Calculated properties

PBEsol predicts that La3 Si4 Sr1 in Amm2 has a unit cell volume (Z = 2) of 403.8 Å³ and a volume per atom of 25.24 Å³.

r2SCAN predicts that Sr2ZnGe3 in P63/mmc has a unit cell volume of 298.0 Å³ and a number of formula units Z of 2.

CHGNet 0.3.0 (machine-learned potential) predicts that HfTi2MoO8 in Cmmm has a cell volume of 277.5 Å³ and a number of formula units Z of 2.

r2SCAN+rVV10 predicts that Cl2 Cu1 H4 O4 Pb2 in P4mm has a volume of the unit cell (13 atoms) of 185.9 Å³ and a volume per atom of 14.30 Å³.

mBEEF predicts that Lu2VAsO8 in I-4m2 has a unit cell volume of 307.0 Å³, a number of formula units Z of 2 and a volume per atom of 12.79 Å³.

r2SCAN gives Ni2ZnP2 in C2/m a unit-cell volume of 129.6 Å³ and a number of formula units Z of 2.

r2SCAN predicts that Ba3 Hg8 Sn3 in Immm has a unit cell volume of 810.9 Å³ and a number of formula units Z of 2.

SevenNet-l3i5 (machine-learned potential) gives La1 O9 P3 in C222$_1$ a cell volume V of 749.2 Å³ and a number of formula units Z of 4.

HSE06 predicts that As1 Cd2 In1 S2 in Cmc2$_1$ has a unit cell volume of 637.4 Å³ and a number of formula units Z of 4.

r2SCAN predicts that C1 Ge1 Si1 Sn1 in P3m1 has a unit cell volume of 73.90 Å³, a number of formula units Z of 1 and a volume per atom of 18.47 Å³.

r2SCAN gives Cr1 La2 N5 Ta1 in P2$_1$ a cell volume (18 atoms) of 247.5 Å³.

r2SCAN predicts that B1 Nb5 Ti2 in Cmcm has a unit-cell volume of 513.9 Å³, a number of formula units Z of 4 and a volume per atom of 16.06 Å³.

PET-MAD-S 1.6 (machine-learned potential) predicts that 10H-ZnS has a volume of the unit cell of 391.8 Å³ and a number of atoms in the cell of 20.

r2SCAN+U predicts that F3 Mo1 in R$\bar{3}$ has a unit cell volume (hexagonal axes, Z = 6) of 360.2 Å³ and a volume per atom of 15.01 Å³.

r2SCAN+rVV10 gives Br6 Cs1 Nd1 Sr1 in P$\bar{3}$1c a unit-cell volume of 763.4 Å³ and a number of atoms in the cell of 18.

r2SCAN+D3(BJ) predicts that Mo4 S3 Se5 in Cm has a unit cell volume of 469.1 Å³, a number of formula units Z of 2 and a volume per atom of 19.54 Å³.

r2SCAN predicts that Ba1 Li1 O9 P3 in R3 has a cell volume V (hexagonal axes) of 621.2 Å³ and a number of formula units Z of 3.

r2SCAN predicts that RaBe2S3 in Cmcm has a volume of the conventional unit cell (24 atoms) of 504.7 Å³ and a volume per atom of 21.03 Å³.

r2SCAN predicts that Ge1 Se4 Si1 in I$\bar{4}$ has a volume of the unit cell of 328.1 Å³, a number of atoms in the cell of 12 and a volume per atom of 27.34 Å³.

PBEsol gives Ag2 Cd1 Ge1 S2 Te2 in Fmm2 a unit-cell volume of 846.2 Å³, a number of atoms in the cell of 32 and a volume per atom of 26.44 Å³.

r2SCAN+rVV10 gives Rb2PbO3 in Cmc21 a unit cell volume of 479.0 Å³ and a number of formula units Z of 4.

PET-MAD-S 1.6 (machine-learned potential) gives C6 Si3 Ta1 Zr2 in P3m1 a unit cell volume of 155.4 Å³, a number of atoms in the cell of 12 and a volume per atom of 12.95 Å³.

PBEsol gives KYSn2O6 in P4/mmm a cell volume of 130.4 Å³, a number of formula units Z of 1 and a volume per atom of 13.04 Å³.

PBEsol predicts that CuPt-ordered In2PAs in R3m has a volume of the conventional unit cell (hexagonal axes) of 319.6 Å³, a number of formula units Z of 3 and a volume per atom of 26.63 Å³.

r2SCAN gives Gd1 Ge1 Pt1 in Pnma a unit cell volume (12 atoms) of 237.4 Å³.

r2SCAN+rVV10 gives Br2 C1 La2 in P$\bar{3}$m1 a cell volume of 141.1 Å³ and a number of formula units Z of 1.

RPBE predicts that Ge1 In1 S4 Sb1 in I$\bar{4}$m2 has a volume of the conventional unit cell of 339.8 Å³, a number of atoms in the cell of 14 and a volume per atom of 24.27 Å³.

MS0 gives Ca2AgZn in P4/mmm a volume of the unit cell of 101.0 Å³ and a number of atoms in the cell of 4.

WC gives C1 Si1 Sn1 Ta1 in P3m1 a unit cell volume of 199.8 Å³ and a number of formula units Z of 3.

r2SCAN+rVV10 gives Al1 Ni1 Si2 in P3m1 a cell volume (72 atoms) of 1100 Å³.

PBEsol predicts that CrFeCoSi in F-43m has a conventional cell volume (Z = 4) of 172.6 Å³ and a volume per atom of 10.79 Å³.

LDA gives AuCu3-type LaBi$_3$ a cell volume (Z = 1) of 117.3 Å³.